DFT results

ZrRuPtIn (#119) was studied in r²SCAN, where its average QTAIM atomic volume of Zr equals 12.6 Å³, its average QTAIM atomic volume of Ru equals 19.1 Å³, its average QTAIM atomic volume of Pt equals 21.7 Å³ and its average QTAIM atomic volume of In equals 15.6 Å³.
Sr2La2CuTi3O12 (#123) was studied in r2SCAN+U, where its average QTAIM atomic volume of Sr equals 17.3 Å³, its average QTAIM atomic volume of La equals 17.3 Å³, its average QTAIM atomic volume of Cu equals 9.1 Å³, its average QTAIM atomic volume of Ti equals 6.7 Å³ and its average QTAIM atomic volume of O equals 12.9 Å³.